rhombohedral Al$_{8}$TiHf$_{3}$ (R3m) | DFT-r2SCAN | elastic constant (C11): 265 GPa | elastic constant (C12): 54.1 GPa | elastic constant (C13): 58.8 GPa | elastic constant (C33): 262 GPa | elastic constant (C44): 110 GPa | elastic constant (C14): 6.6 GPa
RhPdAuSn (Pmmm) | DFT-r2SCAN | elastic constant (C11): 223 GPa | elastic constant (C12): 165 GPa | elastic constant (C13): 147 GPa | elastic constant (C22): 241 GPa | elastic constant (C23): 123 GPa | elastic constant (C33): 224 GPa
orthorhombic BeHf (Cmcm) | DFT-r2SCAN | elastic constant (C44): 105 GPa | elastic constant (C55): 103 GPa | elastic constant (C66): 76.2 GPa
SrLa2Mg9 (R-3m) | DFT-r2SCAN | elastic constant (C11): 54.8 GPa | elastic constant (C12): 24.8 GPa | elastic constant (C13): 19.7 GPa | elastic constant (C33): 68.7 GPa | elastic constant (C44): 20.8 GPa | elastic constant (C14): 0.1 GPa